Computed values

Crystal  Symmetry  Theory  Result
Al16Co3La4  P4/mmm  r2SCAN meta-GGA  energy above hull (E_hull) 98 meV atom⁻¹; cohesive energy of the solid 4.19 eV per atom; total DOS at the Fermi energy 0.22 per eV per atom; band-structure Sommerfeld coefficient γ_band 12.0 mJ/(mol K²); mass per unit volume 4.44 g/cc
YIrPtGe2  P4/nmm  r2SCAN meta-GGA  energy above hull (E_hull) 0.0 meV atom⁻¹; cohesive energy of the solid 5.86 eV per atom; total DOS at the Fermi energy 0.36 per eV per atom; band-structure Sommerfeld coefficient γ_band 4.25 mJ/(mol K²); mass per unit volume 11.46 g/cc; spin-orbit-corrected formation energy per atom -0.904 eV per atom
InAuSc2  Fm-3m  r2SCAN meta-GGA  energy above hull (E_hull) 59 meV atom⁻¹; cohesive energy of the solid 4.13 eV per atom; total DOS at the Fermi energy 0.56 per eV per atom; band-structure Sommerfeld coefficient γ_band 5.28 mJ/(mol K²); mass per unit volume 7.97 g/cc; spin-orbit-corrected formation energy per atom -0.675 eV per atom
Al3CuY2  P63/mmc  r2SCAN meta-GGA  energy above hull (E_hull) 33 meV atom⁻¹; cohesive energy of the solid 4.32 eV per atom; total DOS at the Fermi energy 0.50 per eV per atom; band-structure Sommerfeld coefficient γ_band 7.02 mJ/(mol K²); mass per unit volume 4.64 g/cc
La3Pd6Al2  Im-3m  r2SCAN meta-GGA  energy above hull (E_hull) 35 meV atom⁻¹; cohesive energy of the solid 4.83 eV per atom; total DOS at the Fermi energy 0.38 per eV per atom; band-structure Sommerfeld coefficient γ_band 9.8 mJ/(mol K²); mass per unit volume 8.13 g/cc
ScMg3Pt12  P4/mmm  r2SCAN meta-GGA  energy above hull (E_hull) 2 meV atom⁻¹; cohesive energy of the solid 5.58 eV per atom; total DOS at the Fermi energy 0.85 per eV per atom; band-structure Sommerfeld coefficient γ_band 31.8 mJ/(mol K²); mass per unit volume 16.68 g/cc; spin-orbit-corrected formation energy per atom -0.719 eV per atom
AlInV4N2  P-6m2  r2SCAN meta-GGA  energy above hull (E_hull) 95 meV atom⁻¹; cohesive energy of the solid 5.07 eV per atom; total DOS at the Fermi energy 0.53 per eV per atom; band-structure Sommerfeld coefficient γ_band 9.92 mJ/(mol K²); mass per unit volume 6.22 g/cc
In3Ni12Zr  P4/mmm  r2SCAN meta-GGA  energy above hull (E_hull) 58 meV atom⁻¹; cohesive energy of the solid 4.44 eV per atom; total DOS at the Fermi energy 0.70 per eV per atom; band-structure Sommerfeld coefficient γ_band 26.2 mJ/(mol K²); mass per unit volume 9.33 g/cc